Calculated properties

formula, space group, functional, remark, result
orthorhombic AsZn, -, r2SCAN+rVV10, -, net moment 0.00 μB/formula unit
hexagonal CsVCl3, P63/mmc, DFT-LDA, not the ground state, net magnetic moment 2.4 μB per formula unit